DFT results

ZnAl2GeN4 (space group I-42m), Al on Zn's site, in equilibrium with the phases into which the crystal would decompose by r2SCAN with HSE06 band edges → formation energy with Fermi level in mid gap 0.05 eV
barium hexafluorohafnate (space group #67), Fᵢ, at the defect's most favorable μ limit by r2SCAN with HSE06 band edges → formation energy with Fermi level in mid gap -0.57 eV